Calculated properties

- Y$_{10}$Ga$_3$Sb$_3$ (space group P$\bar{6}$2m): r²SCAN resistivity times mean free path along worst axis 70.5 ×10⁻¹⁶ Ω m², spin polarisation of current 23 %